As measured, CaSO4 (Cmcm) has a formation enthalpy of -1435 kJ/mol (298 K). hexagonal calcium sulfate (P-6m2) was studied in DFT (r2SCAN), where its heat of formation equals -1.82 eV/atom.
Within DFT (r2SCAN), tetragonal PbPd6Te2 (I4mm) is found to have a net spin moment of 0.00 μB per atom.
tetragonal AlPd2Ti2 (I4/mmm) was studied in r²SCAN+rVV10, where its net spin moment equals 0.00 μB per atom.
Within DFT (r2SCAN), rhombohedral PdCsF6 (R-3) is found to have a crystal density of 4.32 g/cm^3, a formation energy ΔE_cp relative to the most competing phases of -18 meV atom⁻¹, a cohesive energy of 3.06 eV/atom and a density of states at the Fermi level of 0.77 per eV per atom.
Within DFT (LDA), cubic SrF2 (Fm-3m) (at 12 GPa) is found to have a minimum optical phonon frequency ω_min at the Γ point (imaginary modes negative) of 305.2 cm⁻¹.
cubic AlRe2Nb (Fm-3m) (NM calculation) was studied in DFT (r2SCAN), where its crystal density equals 13.41 g/cm^3, its cohesive energy equals 6.50 eV/atom and its density of states at the Fermi level equals 0.73 per eV per atom.
Within DFT (r2SCAN), rhombohedral SrBaNa3N (R3m) is found to have a resistivity ρ at 300 K of 10.3 micro-ohm cm.
Within PW91, Ga substituting for Ge (site 3 of 3) in GeSiC2 (Amm2) (1 in 8) is found to have a calculated largest energy gap near the Fermi level of 1.324 eV and a calculated energy gap between occupied and unoccupied states of 0.000 eV.
AgCuF6 (R-3) was studied in r²SCAN+rVV10, where its heat of formation equals -1.44 eV/atom.
Experimentally, SiC (α, P63mc) has a density of 3.2 g/cm³ (ceramic, sintered). Within DFT (PBEsol), rock-salt SiC (Fm-3m) is found to have a crystal density of 4.053 g/cm^3, an average distance from each atom to its closest neighbor of 2.018 Å, a lattice constant a of 4.035 Å and a minimum distance from Si to any other atom of 2.018 Å.
cubic lithium antimonide (Fm-3m) ([111] axis strained uniaxially by -2.25%) was studied in DFT (PBEsol), where its polycrystalline longitudinal sound velocity equals 4.625 km s⁻¹, its isotropic aggregate V_S equals 2.879 km s⁻¹ and its Debye temperature from elastic constants equals 369.5 K.
tetragonal VWSi4 (P4/mmm) was studied in PET-OMAD-S (machine-learned potential), where its heat of formation equals -0.49 eV/atom.
Within DFT (PBEsol), tetragonal RhLi4H4 (I4/m) (wavelength: 633, thickness: 10) is found to have a CIELAB b* of 11, a CIE 1976 a,b chroma of 11, a planar-surface α_s of 52 %, a visible light transmittance of a film 10 nm thick of 85 %, a width of the photon-energy range with indefinite permittivity of 0.53 eV and an absolute reflectance anisotropy between polarizations at 633 nm of 60 points.
trigonal SnCd2Se2Te (P3m1) (P = 3 GPa) was studied in DFT (PBE), where its calculated E_gap equals 0.00 eV.
Within rev-vdW-DF2, rhombohedral NO2H3F4 (R3) is found to have a volume of 13.1 A^3/atom.
Within r²SCAN+rVV10, tetragonal TiThSi (P4/nmm) is found to have a crystal density of 7.87 g/cm^3, a cohesive energy of 5.99 eV/atom and a density of states at the Fermi level of 0.823 per eV per atom.